Simulation summary

Calculations on Gd3Y5O12 [P1] with r2SCAN meta-GGA yield a C45 of 9.0 GPa, a C46 of 0.2 GPa and a C56 of 0.0 GPa.

With r2SCAN meta-GGA, we obtain for Zn4Ga [C2/m, no. 12] a C46 of -14.3 GPa.

Calculations on PdIrSe6 [P-1, no. 2] with r²SCAN+rVV10 yield a C44 of 12.4 GPa, a C55 of 29.0 GPa, a C66 of 47.8 GPa, a C14 of 0.8 GPa, a C15 of -12.4 GPa and a C16 of -4.6 GPa.

With r²SCAN+rVV10, we obtain for SbH3SO4F6 [P-1] a C44 of 5.3 GPa, a C55 of 6.4 GPa, a C66 of 14.3 GPa, a C14 of -0.9 GPa, a C15 of 3.9 GPa and a C16 of -4.8 GPa.